Within r2SCAN meta-GGA, ThCu2 [P6/mmm] is found to have a wavelength of the reflectance dip of 440 nm and a R_min at the reflectivity dip of 40 %.
Fe2CoSn [Cmcm, No. 63] was studied in r2SCAN meta-GGA, where its ρ equals 8.52 g/cc, its energy relative to competing phases equals 187 meV/atom, its crystal binding energy relative to isolated atoms equals 4.27 eV/atom and its total density of states (TDOS) at EF equals 0.44 per eV per atom.
Within r2SCAN with HSE06 band edges, a Sc_Sb center in double perovskite Ca2ScSbO6 (remark: further charges may be stable) is found to have a number of unpaired electrons in the -1 charge state of 1 and a number of unpaired electrons in the -2 charge state of 0.00.
Y3Pt2Si4 [C2/m, No. 12] was studied in r2SCAN meta-GGA, where its elastic stiffness constant C11 equals 178 GPa, its elastic stiffness constant C12 equals 92.3 GPa, its elastic stiffness constant C13 equals 73.6 GPa, its elastic stiffness constant C22 equals 214 GPa, its elastic stiffness constant C23 equals 96.6 GPa and its elastic stiffness constant C33 equals 192 GPa.
MgIr2Ge [P4/mmm] was studied in r2SCAN meta-GGA, where its E_f equals -0.4 eV/atom.
SrMgAgAl2 [Imm2, No. 44] was studied in r2SCAN meta-GGA, where its Mg NQCC (absolute value) equals 1.44 MHz, its maximum magnesium nuclear quadrupole resonance (NQR) frequency equals 0.431 MHz, its Vzz at the Ag nucleus equals 6.30 ×10²¹ V/m² and its electric field gradient asymmetry η at the silver nucleus equals 0.13.
Tl2Co(H2P2O7)2·2H2O [P-1, No. 2] was studied in r2SCAN+U, where its average QTAIM atomic volume of Tl equals 31.0 Å3, its average QTAIM atomic volume of Co equals 9.2 Å3, its average QTAIM atomic volume of H equals 1.5 Å3, its average QTAIM atomic volume of P equals 2.9 Å3 and its average QTAIM atomic volume of O equals 16.8 Å3.
In3BiO7 [Cmcm] was studied in mBEEF (remark: doubtful: it includes the strain energy of another functional's geometry), where its E_f equals -1.4 eV/atom.
Within r2SCAN meta-GGA, MgZnSnF6 [P312, No. 149] is found to have a mean Bader charge on magnesium atoms of 1.79 e, a mean Bader charge on zinc atoms of 1.51 e, a mean Bader charge on tin atoms of 1.71 e and a mean Bader charge on fluorine atoms of -0.83 e.
Within r2SCAN + SOC, 3R-molybdenum sulfide selenide [R3m, No. 160] (remark: The undoped crystal's own electrons and holes change the coefficient by 10 μV/K or more up to 10¹⁸ per cm³ at 900 K, and the second set's often at heavier doping and lower temperature too. Those values hang on the gap, and on giving electrons and holes the same relaxation time. r2SCAN usually makes a gap too narrow. HSE06 gives these bands a gap of 1.34 eV) is found to have an undoped Seebeck coefficient at 600 K of -116 uV/K and an undoped Seebeck coefficient at 900 K of -64 uV/K.
InAlN2 [R3m] (-1.5% biaxial strain in the (10-10) plane) was studied in r2SCAN meta-GGA, where its energy difference ΔE with respect to the unstrained lattice equals 6.456 meV/atom and its average in-plane stress (tensile positive) equals -5.134 GPa.
Within r2SCAN+SOC, LaScPt2 [Amm2, No. 38] (at the lattice parameters of LaYPt2) is found to have a DOS within ~0.2 eV of EF of 0.689 states/eV per atom and a Fermi velocity averaged over the Fermi surface of 3.776 10⁵ m/s.
Within r2SCAN meta-GGA, Na3CmV2O8 [P21/c] is found to have a per-atom electron population of the occupied O(2p) states of 4.9 and a centroid of the occupied O 2p PDOS (E_VBM = 0) of -2.63 eV.
AgAsTeO6 [P-31c, No. 163] was studied in r2SCAN meta-GGA, where its per-atom electron population of the occupied Ag(4d) states equals 9.9, its centroid of the occupied Ag 4d PDOS (E_VBM = 0) equals -1.03 eV, its per-atom electron population of the occupied As(4s) states equals 0.7, its centroid of the occupied As 4s PDOS (E_VBM = 0) equals -11.14 eV, its per-atom electron population of the occupied As(4p) states equals 1.2 and its centroid of the occupied As 4p PDOS (E_VBM = 0) equals -6.93 eV.
Ba2Au5Zn5 [Pmmm] was studied in r2SCAN meta-GGA, where its interband contribution to ε2 at 3 eV equals 5.2 and its interband contribution to ε2 at 5 eV equals 5.5.
Ca2Cu5Zn4 [Fmmm, No. 69] was studied in r2SCAN meta-GGA, where its width of the photon-energy range with hyperbolic dispersion equals 0.00 eV and its mean imaginary part of the interband dielectric function from 800 to 2500 nm equals 44.